r²SCAN predicts that orthorhombic Ba3Pd2Sn7 in Cmmm has an energy above hull of 88 meV/atom, a cohesive energy of 3.71 eV/atom, a states at Fermi level of 0.55 per eV per atom, an unenhanced Sommerfeld coefficient of 15.5 mJ/(mol K²), a density of 6.97 g/cm³ and a formation energy with spin-orbit coupling of -0.616 eV/atom.
PBEsol+DMFT predicts that Fe3Si4 in I4/mmm has an electronic heat capacity coefficient γ of 50.652 mJ/(mol K²).
r²SCAN gives tetragonal HfFe4P2 in P4_2/mnm an energy above hull of 7 meV/atom, a cohesive energy of 5.11 eV/atom, a states at Fermi level of 0.56 per eV per atom, an unenhanced Sommerfeld coefficient of 9.17 mJ/(mol K²), a density of 8.70 g/cm³ and a formation energy with spin-orbit coupling of -0.568 eV/atom.
r2SCAN+rVV10, harmonic, at constant volume predicts that orthorhombic Cs2HfSe3 in Cmcm has a harmonic heat capacity at 298 K by r2SCAN of 145.2 J/(mol K).
PET-OMAD-S (machine-learned potential) predicts that orthorhombic ordered Sc0.75In0.25N in Pmmm has a lowest optical phonon at the zone centre (negative if imaginary) of 132.4 cm⁻¹, a mean linear thermal expansion coefficient at 300 K of 8.704 10⁻⁶/K, a mean Grüneisen parameter at 300 K of 1.802, a heat capacity at constant pressure at 300 K of 39.76 J/(mol K) and an entropy at 298.15 K of 35.90 J/(mol K).
r²SCAN predicts that tetragonal Sr3LaCd4 in P4/mmm has an energy above hull of 2 meV/atom, a cohesive energy of 2.05 eV/atom, a states at Fermi level of 0.69 per eV per atom, an unenhanced Sommerfeld coefficient of 13.04 mJ/(mol K²) and a density of 5.48 g/cm³.
r²SCAN predicts that Ni3Sn4 with Pb on 2 of 12 Sn sites (remark: it fails the test of stability) has a volume change on forming from the elements of -12.0 %, a heat of formation of -0.182 eV/atom and an energy above competing phases of 0.055 eV/atom.
PBEsol+DMFT predicts that the (11-20) surface of RuNi2Cu in R3m (5.1 Å film) has an electronic heat capacity coefficient γ of 34.276 mJ/(mol K²).
PBEsol+DMFT predicts that orthorhombic YNi2GeSb in Fmm2 has an electronic heat capacity coefficient γ of 5.760 mJ/(mol K²).
r2SCAN+rVV10 predicts that monoclinic Tl5AmS4 in C2/m has an energy above hull of 24 meV/atom, a cohesive energy of 3.48 eV/atom, a states at Fermi level of 0.20 per eV per atom, an unenhanced Sommerfeld coefficient of 4.6 mJ/(mol K²), a density of 8.09 g/cm³ and a formation energy with spin-orbit coupling of -0.762 eV/atom.
r²SCAN predicts that monoclinic Rb3ZnO3 in C2/m has an energy above hull of 64 meV/atom, a cohesive energy of 3.03 eV/atom, a states at Fermi level of 0.29 per eV per atom, an unenhanced Sommerfeld coefficient of 4.83 mJ/(mol K²) and a density of 4.37 g/cm³.
r²SCAN predicts that fergusonite LuNbO4 in C2/c has an isochoric heat capacity (50 K) of 18.6 J/(mol K), an isochoric heat capacity (100 K) of 49.2 J/(mol K), an isochoric heat capacity (200 K) of 90.6 J/(mol K), an isochoric heat capacity (298 K) of 113.4 J/(mol K), an isochoric heat capacity (600 K) of 138.0 J/(mol K) and an isochoric heat capacity (1000 K) of 145.2 J/(mol K).
PBEsol+DMFT gives orthorhombic Sc6Ru3Au2 in Immm an electronic heat capacity coefficient γ of 13.32 mJ/(mol K²).
r²SCAN predicts that triclinic ordered TaAs0.5P1.5 in P1 has a mean linear thermal expansion coefficient at 300 K of 5.691 10⁻⁶/K, a mean Grüneisen parameter at 300 K of 1.257, a heat capacity at constant pressure at 300 K of 66.42 J/(mol K) and an entropy at 298.15 K of 73.65 J/(mol K).
r²SCAN predicts that YPd5Al7 in Imm2 has an energy above hull of 104 meV/atom, a cohesive energy of 4.60 eV/atom, a states at Fermi level of 0.33 per eV per atom, an unenhanced Sommerfeld coefficient of 10.0 mJ/(mol K²) and a density of 6.44 g/cm³.
r²SCAN predicts that MgHfGa in P63/mmc has an energy above hull of 132 meV/atom, a cohesive energy of 3.91 eV/atom, a states at Fermi level of 0.29 per eV per atom, an unenhanced Sommerfeld coefficient of 2.04 mJ/(mol K²), a density of 8.14 g/cm³ and a formation energy with spin-orbit coupling of -0.271 eV/atom.
r²SCAN gives orthorhombic CaCu in Pnma an energy above hull of 0.0 meV/atom, a cohesive energy of 3.10 eV/atom, a states at Fermi level of 0.49 per eV per atom, an unenhanced Sommerfeld coefficient of 2.30 mJ/(mol K²) and a density of 3.65 g/cm³. As measured, CaCu (Pnma) has a density of 3.52 g/cm³ (α, X-ray diffraction).
r²SCAN predicts that orthorhombic LaCr2C2 in Fddd has an energy above hull of 94 meV/atom, a cohesive energy of 5.34 eV/atom, a states at Fermi level of 0.41 per eV per atom, an unenhanced Sommerfeld coefficient of 4.85 mJ/(mol K²) and a density of 6.68 g/cm³.
r²SCAN predicts that Y3Co8Al in R3m has an energy above hull of 87 meV/atom, a cohesive energy of 4.60 eV/atom, a states at Fermi level of 0.97 per eV per atom, an unenhanced Sommerfeld coefficient of 27.5 mJ/(mol K²) and a density of 7.17 g/cm³.
r²SCAN gives monoclinic Yb2ZnOsO6 in C2/m an energy above hull of 81 meV/atom, a cohesive energy of 5.39 eV/atom, a states at Fermi level of 0.97 per eV per atom, an unenhanced Sommerfeld coefficient of 22.8 mJ/(mol K²), a density of 9.90 g/cm³ and a formation energy with spin-orbit coupling of -2.338 eV/atom.
r2SCAN+rVV10 predicts that rhombohedral La8IrAs3Te4 in R-3m has an energy above hull of 20 meV/atom, a cohesive energy of 5.53 eV/atom, a states at Fermi level of 0.51 per eV per atom, an unenhanced Sommerfeld coefficient of 19.0 mJ/(mol K²), a density of 6.73 g/cm³ and a formation energy with spin-orbit coupling of -1.733 eV/atom.
r²SCAN predicts that Ba3Pt2Cu in Pnma has an energy above hull of 40 meV/atom, a cohesive energy of 4.18 eV/atom, a states at Fermi level of 0.58 per eV per atom, an unenhanced Sommerfeld coefficient of 8.16 mJ/(mol K²), a density of 7.92 g/cm³ and a formation energy with spin-orbit coupling of -0.581 eV/atom.
r²SCAN gives hexagonal Hf6NiAs2 in P-62m an energy above hull of 0.0 meV/atom, a cohesive energy of 6.14 eV/atom, a states at Fermi level of 0.58 per eV per atom, an unenhanced Sommerfeld coefficient of 12.24 mJ/(mol K²), a density of 12.62 g/cm³ and a formation energy with spin-orbit coupling of -0.744 eV/atom.
r²SCAN predicts that CoRhIr4 in Cmc21 has an energy above hull of 46 meV/atom, a cohesive energy of 6.41 eV/atom, a states at Fermi level of 0.95 per eV per atom, an unenhanced Sommerfeld coefficient of 13.50 mJ/(mol K²), a density of 18.78 g/cm³ and a formation energy with spin-orbit coupling of 0.022 eV/atom.
r²SCAN predicts that La2NiTiS5 in Cmc21 has an energy above hull of 18 meV/atom, a cohesive energy of 5.46 eV/atom, a states at Fermi level of 0.04 per eV per atom, an unenhanced Sommerfeld coefficient of 0.72 mJ/(mol K²) and a density of 4.97 g/cm³.
r²SCAN gives monoclinic AgCu2Se2 in C2/c an energy above hull of 92 meV/atom, a cohesive energy of 3.23 eV/atom, a states at Fermi level of 0.32 per eV per atom, an unenhanced Sommerfeld coefficient of 3.75 mJ/(mol K²) and a density of 6.69 g/cm³.
r²SCAN predicts that triclinic KGdMo2O8 in P-1 has a vibrational entropy (50 K) of 25 J/(mol K), a vibrational entropy (100 K) of 83 J/(mol K), a vibrational entropy (200 K) of 190 J/(mol K), a vibrational entropy (298 K) of 272 J/(mol K), a vibrational entropy (600 K) of 450 J/(mol K) and a vibrational entropy (1000 K) of 594 J/(mol K).
r²SCAN gives orthorhombic Sc2NiPt2Cu in Ibam an energy above hull of 59 meV/atom, a cohesive energy of 5.49 eV/atom, a states at Fermi level of 0.45 per eV per atom, an unenhanced Sommerfeld coefficient of 6.36 mJ/(mol K²), a density of 10.24 g/cm³ and a formation energy with spin-orbit coupling of -0.812 eV/atom.
r²SCAN predicts that cubic YScAg2 in Fm-3m has an energy above hull of 18 meV/atom, a cohesive energy of 3.75 eV/atom, a states at Fermi level of 0.67 per eV per atom, an unenhanced Sommerfeld coefficient of 6.32 mJ/(mol K²) and a density of 6.62 g/cm³.
PBEsol+DMFT gives tetragonal Au2AgNiIn2 in P-4m2 an electronic heat capacity coefficient γ of 12.288 mJ/(mol K²).
r²SCAN gives hexagonal Zr4GaGeC2 in P-6m2 an energy above hull of 61 meV/atom, a cohesive energy of 6.46 eV/atom, a states at Fermi level of 0.32 per eV per atom, an unenhanced Sommerfeld coefficient of 6.08 mJ/(mol K²) and a density of 6.57 g/cm³.
r2SCAN, harmonic, at constant volume gives monoclinic Ni3RhSi4 in Pm a harmonic heat capacity at 298 K by r2SCAN of 173.6 J/(mol K).